- CaBi₂O₆ (space group P-31m, trigonal): HSE volume of the unit cell 132.8 Å³, number of formula units Z 1
- V₅Au (space group Cmmm, orthorhombic): HSE conventional cell volume 164.0 Å³, number of formula units Z 2